Calculated properties

crystal; symmetry; case; method; result
Sr3Si2As4; C2/c; Sn at the As position (SnAs), site 8f at 0.25 0.2 0.28, in the growth that favours it most; r2SCAN+rVV10 with HSE06 band edges; "formation energy in the +2 charge state with the Fermi level at the valence band maximum 1.43 eV; formation energy in the +1 charge state with the Fermi level at the valence band maximum 1.20 eV; formation energy in the 0 charge state with the Fermi level at the valence band maximum 1.32 eV; formation energy in the -1 charge state with the Fermi level at the valence band maximum 2.22 eV"
tantalum iron germanide Ta2Fe3Ge2; R3m; -; r2SCAN meta-GGA; ΔE_f -0.14 eV per atom